Computed values

- ScSe(100)/ThOS(001) interface: r2SCAN+rVV10 shortest interatomic distance across the interface 2.54 angstrom, interface dipole potential -1.65 eV